First-principles data

## Ga16Co3La4 (space group P4/mmm)
r²SCAN results
permittivity at 633 nm (ε1): 1.1
permittivity at 633 nm (ε2): 34

## MgHf8 (space group I4/mmm)
r²SCAN results
energy of formation: 0.07 eV per atom

## Be4ZnTe5 (space group I-4)
HSE06 results
net moment: 0.00 μB per atom

## Sr3Pt2Bi4 (space group C2/m)
r2SCAN+rVV10 results
colour CIELAB (L*): 73
colour CIELAB (a*): 1
colour CIELAB (b*): 4
colour CIELAB (C*): 4

## Ga2Se2S (space group Cc)
r²SCAN results
powder d: 14.6 pm/V
largest d with pump and harmonic polarised alike: 24.0 pm/V
Miller ratio: 0.101 pm/V

## CoMoY2Si2C (space group Cm)
r²SCAN results
field gradient Vzz (Mo): 8.89 ×10²¹ V/m²
field gradient's asymmetry (Mo): 0.93
quadrupole coupling size (Mo): 4.73 MHz
highest NQR line (Mo): 1.26 MHz
field gradient Vzz (Co): -2.28 ×10²¹ V/m²
field gradient's asymmetry (Co): 0.89

## Ca3SiO (space group Imma), -2% biaxial strain in the (001) plane
PBEsol results
remark: without LO-TO splitting
top optical phonon: 423 cm⁻¹

## C28H24N2O2S (space group C2)
r2SCAN+rVV10 results
shear modulus: 3.2 GPa
Young's modulus: 8.8 GPa
Poisson ratio: 0.38
density: 1.40 g/cm³
hydrostatic bulk modulus: 11.7 GPa
universal anisotropy index: 6.2

## NiCo3Lu2Si4 (space group Ibam), Ibam order with 50% unlike pairs
PET-OMat-S (machine-learned potential) results
volume: 14.3 Å³ per atom

## ZnPd3La4 (space group Pmm2)
r²SCAN results
states at the Fermi level per eV per atom of its element (La 5d): 1.04
states at the Fermi level per eV per atom of its element (La 4f): 0.099
states at the Fermi level per eV per atom of its element (Pd 4d): 0.11
states at the Fermi level per eV per atom of its element (Zn 3d): 0.011

## AlGaSe3 (space group Cc), pair: Al Ga
a learned potential results
cost of the cheapest exchange of two atoms by a learned potential, in cells that it relaxed and DFT didn't: -0.01 eV
height of the lowest other order in the smallest cells, or in any if it lies clearly below the crystal, by a learned potential, in cells that it relaxed and DFT didn't: -1 meV per atom

## Al3AgAs2Te2 (space group P-4m2), +0.8% biaxial strain in the (100) plane
PBEsol+D3(BJ) results
volume: 25.7 Å³ per atom